Q: What does DFT-r2SCAN give for Hf2MnCo3 (P63/mmc, no. 194)?
A: The Fermi-level DOS including spin-orbit effects is 0.80 per eV per atom and the cohesive energy with SOC is 5.13 eV/atom.

Q: What does DFT-r2SCAN give for YMg3Sn6 (P21/m)?
A: The principal EFG component V_zz at the Y site is -2.48 ×10²¹ V/m² and the Y quadrupolar asymmetry parameter η_Q is 0.49.

Q: What does DFT-HSE06 give for Pd3In (Pm-3m, no. 221) (uniaxial strain ∥ [001]: +2%) (remark: without LO-TO splitting)?
A: The highest Γ-point phonon frequency is 195 cm⁻¹.

Q: What does DFT-r2SCAN give for the (110) surface of Al2SiTe (I-42d) (10.5 Å film)?
A: The VBM depth below vacuum is 5.13 eV.

Task: estimate the r²SCAN+U result for PbFeNpO6 (P-31c, no. 163).
Answer: V/N 14.8 Å3/atom

Q: What does r²SCAN+rVV10 give for GaCl2 (Pnna, no. 52)?
A: The bulk modulus B is 17 GPa.

Task: estimate the r²SCAN+U result for TlMnVF6 (C2, no. 5).
Answer: effective valence band density of states (300 K) 6.2e+20 per cm³, spacing between the uppermost valence band and the next one of like spin 0.01 eV and energy offset to the valence-band maximum of the other spin channel 1.90 eV

Task: estimate the r²SCAN+rVV10 result for amorphous Zn58In42 oxide (remark: a learned potential made the glass; this method failed its lab check; its conductivities tend to be low).
Answer: Allen-Feldman thermal conductivity at 300 K 0.806 W m⁻¹ K⁻¹ and thermal diffusivity at 300 K 0.305 mm²/s

Task: estimate the DFT-r2SCAN result for MnCr2GeS6 (R3, no. 146).
Answer: effective valence band density of states (300 K) 5.3e+19 per cm³, spacing between the uppermost valence band and the next one of like spin 0.00 eV and energy offset to the valence-band maximum of the other spin channel 0.74 eV

Q: What does DFT-HSE06 give for Cs3Nb2AsSe11 (Cc)?
A: The theoretical band gap is 1.94 eV.

Task: estimate the r²SCAN+rVV10 result for USe2Br2 (C2/m, no. 12).
Answer: electron m* at 11° relative to [101] 5.1 m_0 and electron m* at 11° relative to [10−1] 23 m_0

Q: What does MACE-MPA-0 (machine-learned potential) give for Ga3BiTe2 (I4/mmm)?
A: The bulk modulus B is 42 GPa.

Task: estimate the EAM (force field) result for WPt2 (Immm) (remark: without LO-TO splitting).
Answer: highest Γ-point phonon frequency 135 cm⁻¹

Task: estimate the DFT-PBEsol result for PbHg2ZnSe4 (Pm) (remark: doubtful).
Answer: average ε_∞ 11.35 and n_∞ (orientational average) 3.368

Task: estimate the HSE06, on the structure from r²SCAN+U, of the electrons alone, at long wavelengths result for InWO4 (Cmmm).
Answer: optical birefringence 0.285 and index of refraction 2.184

Q: What does r²SCAN+rVV10 give for a neutral missing arsenic atom in ordered GaSb0.75As0.25 (P-43m, no. 215) (As-rich chemical potentials) (remark: ends as Ga on As's site beside a vacancy of Ga)?
A: The ΔE_f is 2.98 eV.

Q: What does r²SCAN+rVV10 give for Sr2BiSnS5 (Cmc21, no. 36)?
A: The Fermi-level DOS including spin-orbit effects is 0.19 per eV per atom.

Task: estimate the MS2 result for Magnéli phase W10O29.
Answer: net magnetization 0.00 Bohr magnetons per atom

Q: What does DFT-r2SCAN give for Sc2In (P63/mmc)?
A: The bulk modulus B is 71 GPa.

Q: What does r²SCAN+rVV10 give for NaAgCaCl4 (Imma, no. 74)?
A: The b-axis electron effective mass is 0.43 m_0, the electron effective mass along [001] is 0.44 m_0 and the effective mass of electrons along the crystallographic a axis is 0.45 m_0.

Q: What does DFT-r2SCAN give for YGa2Ge (P4/mmm)?
A: The formation energy is -0.49 eV/atom.

Task: estimate the r²SCAN+rVV10 result for C10H6N4O5Zn (P-1, no. 2).
Answer: electron effective mass at 14° from the a axis 6.9 m_0 and electron m* at 10° relative to [101] 16 m_0

Task: estimate the DFT-r2SCAN result for Ti2Ni2Cu3 (C2/m, no. 12).
Answer: plasma frequency ω_p 3.47 eV, square root of the mean-square Fermi velocity 3.61 ×10⁵ m/s, ρλ 15.6 ×10⁻¹⁶ Ω m², smallest principal plasma frequency 2.18 eV, largest principal value of ω_p 4.48 eV and ρλ product along the best axis 9.58 ×10⁻¹⁶ Ω m²

Q: What does r²SCAN+rVV10 give for BiGaTe (Pm)?
A: The mean phonon frequency ⟨ω⟩ for Bi atoms is 77 cm⁻¹, the mean phonon frequency ⟨ω⟩ for Ga atoms is 156 cm⁻¹ and the mean phonon frequency ⟨ω⟩ for Te atoms is 106 cm⁻¹.

Task: estimate the r²SCAN+rVV10 shifted to the HSE06 gap result for ZrSnO3 (R-3, no. 148).
Answer: refractive index perpendicular to the c axis at 589 nm 2.27 and n (E ∥ c, λ = 589 nm) 2.11

Q: What does DFT-r2SCAN give for KAg9Zn2(411) (I41/amd, no. 141)?
A: The surface energy per unit area is 0.83 J/m^2.

Q: What does r²SCAN + spin-orbit coupling give for MnVS4 (P2/m, no. 10)?
A: The spin magnetisation is 0.43 T.

Q: What does DFT-r2SCAN give for an aluminum-on-zinc substitution adjacent to a missing indium atom in InGaZnO4 (P2/m, no. 10) (ordered alloy phase) (remark: Al_Zn–v_In can rearrange into a lower defect)?
A: The complex binding energy for Al_Zn^• + v_In′′ → (Al_Zn–v_In)′ (positive means attraction) is 0.70 eV and the complex binding energy for Al_Zn^• + v_In′′′ → (Al_Zn–v_In)′′ (positive means attraction) is 0.95 eV.

Q: What does HSE06 + spin-orbit coupling give for valence-band holes in RbAu3Se2 (P-3m1, no. 164)?
A: The peak relaxation-time-normalized power factor at 300 K with S at least 100 μV K⁻¹ in absolute value is 6.0 ×10¹⁰ W/(m K² s).

Q: What does r²SCAN+rVV10 shifted to the HSE06 gap give for Ag3VTe4 (P-43m, no. 215)?
A: The direct absorption coefficient at 589 nm is 29 per μm and the photovoltaic efficiency limit of a 0.5 μm film from direct optical transitions is 20.1 %.

Task: estimate the N12 result for ZrNbZn (I4mm).
Answer: minimum optical phonon frequency ω_min at the Γ point (imaginary modes negative) 132.2 cm⁻¹

Q: What does PET-MAD-S 1.6 (machine-learned potential) give for ZnInF6 (R-3, no. 148)?
A: The bulk modulus B is 28 GPa.